DFT results

Calculations on rhombohedral GaAlLu2O6 [R3, rhombohedral] with DFT-r2SCAN yield a unit cell volume (hexagonal axes) of 318.0 Å³ and a number of formula units Z of 3.

Calculations on orthorhombic Ti2NbSi6 [C222, orthorhombic] with DFT-PBE yield a volume of the conventional unit cell of 259.3 Å³ and a number of atoms in the cell of 18.

Calculations on tetragonal SnY2CaN [P4/mmm, tetragonal] with rSCAN yield a unit-cell volume (5 atoms) of 111.1 Å³.

With DFT-PBEsol, we obtain for cubic NiRuMnGe [F-43m, cubic] a unit cell volume (16 atoms) of 201.0 Å³ and a volume per atom of 12.56 Å³.

Calculations on orthorhombic FeBaF5 [P2_12_12_1, orthorhombic] with PBE+U yield a unit cell volume (Z = 4) of 433.7 Å³.

Calculations on rhombohedral CdTl2O2 [R-3m, rhombohedral] with DFT-r2SCAN yield a unit cell volume (hexagonal axes) of 304.6 Å³ and a number of atoms in the cell of 15.

With optB88-vdW, we obtain for 4H-Ge [P63/mmc] a conventional cell volume of 194.8 Å³ and a number of atoms in the cell of 8.

Calculations on monoclinic Bi4Se4I3Cl [Pm, monoclinic] with DFT-r2SCAN yield a cell volume V (12 atoms) of 408.8 Å³ and a volume per atom of 34.06 Å³.

Calculations on La4O4TeS [Cmmm] with DFT-HSE06 yield a cell volume V of 422.3 Å³ and a number of formula units Z of 2.

Calculations on MnFeB2 [Amm2] with SevenNet-l3i5 (machine-learned potential) yield a unit cell volume of 63.59 Å³ and a number of atoms in the cell of 8.

With DFT-PBEsol, we obtain for Cu2CdZnO4 [Pm] a unit cell volume (8 atoms) of 99.71 Å³ and a volume per atom of 12.46 Å³.

With DFT-r2SCAN, we obtain for NaCuZrS3 [Cmcm] a cell volume V of 468.2 Å³ and a number of atoms in the cell of 24.

Calculations on tetragonal HfRb2IBr5 [I4mm, tetragonal] with vdW-DF3-opt1 yield a cell volume V of 608.0 Å³ and a number of atoms in the cell of 18.

With r²SCAN+D4, we obtain for CuNb4Te2Se6 [C2/m] a cell volume V (26 atoms) of 577.5 Å³.

With DFT-r2SCAN, we obtain for B3 MgS a unit cell volume of 182.1 Å³ and a number of atoms in the cell of 8.

Calculations on tetragonal SrO2 [I4/mmm, tetragonal] with DFT-HSE06 yield a conventional cell volume of 83.85 Å³, a number of atoms in the cell of 6 and a volume per atom of 13.97 Å³.